DFT results

crystal	space group	functional	result
AlAs2Ga2N	I-4m2	PET-OMat-S (machine-learned potential)	cell volume V (12 atoms) 228.9 Å³; volume per atom 19.07 Å³
Ge13C	I-4m2	LDA	unit-cell volume (28 atoms) 563.8 Å³
B2NiO6Si	R-3	CHGNet 0.3.0 (machine-learned potential)	unit cell volume (hexagonal axes) 251.1 Å³; number of atoms in the cell 30; volume per atom 8.369 Å³
CrMn2Pd	Fm-3m	r2SCAN	unit cell volume 248.7 Å³; number of atoms in the cell 16
BaO2Zn	Cmcm	r2SCAN	unit cell volume (16 atoms) 247.8 Å³
BaSn3Te4	Cmmm	r2SCAN	unit cell volume 567.4 Å³; number of formula units Z 2; volume per atom 35.46 Å³
LiNi2P2	I4/mmm	r2SCAN	volume of the conventional unit cell (10 atoms) 127.6 Å³
GaInTe5	I-4	PET-OMat-S (machine-learned potential)	unit cell volume 500.1 Å³; number of formula units Z 2
Mg3P2	P-3m1	PBEsol	unit cell volume (Z = 1) 96.02 Å³
Li2NbO6Sb	R3	PBE	volume of the unit cell (hexagonal axes) 357.8 Å³; number of atoms in the cell 30
Au3PdSn6	P2_1/c	MACE-MPA-0 (machine-learned potential)	unit cell volume 475.9 Å³; number of atoms in the cell 20; volume per atom 23.80 Å³
AgCuIrRh	P3m1	PET-MAD-S 1.6 (machine-learned potential)	volume of the conventional unit cell 57.19 Å³; number of formula units Z 1; volume per atom 14.30 Å³
K2LiSb	F-43m	MACE-MPA-0+D3(BJ) (machine-learned potential)	volume of the unit cell (16 atoms) 441.8 Å³
N2PRb	I4/mcm	PET-OMat-S+D3(BJ) (machine-learned potential)	unit cell volume (16 atoms) 325.2 Å³
rock-salt HfN	Fm-3m	PBEsol	volume of the unit cell (Z = 4) 91.20 Å³
AlFe2Ni2	R-3m	TM	conventional cell volume (hexagonal axes, Z = 3) 169.9 Å³; volume per atom 11.33 Å³
Br2Cl4HfRb2	C2/m	r2SCAN	volume of the conventional unit cell 557.5 Å³; number of atoms in the cell 18
HfTa2NbC4	Cm	LDA	volume of the unit cell (16 atoms) 176.8 Å³
Al2Bi3Ga2P	Amm2	PET-OMat-S (machine-learned potential)	unit-cell volume (Z = 2) 481.6 Å³
MnP5Sc3Ti	R-3m	r2SCAN+rVV10	unit cell volume (hexagonal axes) 2053 Å³; number of atoms in the cell 120; volume per atom 17.11 Å³
CuGa2Ru	Cmme	r2SCAN	cell volume 214.1 Å³; number of atoms in the cell 16; volume per atom 13.38 Å³
BCoPtY2	P4/mmm	MACE-MPA-0 (machine-learned potential)	volume of the conventional unit cell (Z = 1) 92.84 Å³; volume per atom 18.57 Å³
Pd5Au	P4/mmm	PBEsol	cell volume V 89.52 Å³; number of atoms in the cell 6
B2FeMn	Pmc2_1	r2SCAN	unit cell volume 66.48 Å³; number of atoms in the cell 8; volume per atom 8.310 Å³